Computed values

Formula; Symmetry; Functional; Computed band gap by G0W0 [eV]
Sb(BF₄)F₄; P2₁/c; G0W0 from r²SCAN; 10.03